First-principles data

haidingerite (CaHAsO<sub>4</sub>·H<sub>2</sub>O), Cl<sub>O</sub>, position 8d, fractional coordinates 0.11, 0.01, 0.66, growth limit with the lowest E<sub>form</sub> for this defect by r2SCAN+rVV10 with HSE06 band edges → formation energy with Fermi level in mid gap 1.19 eV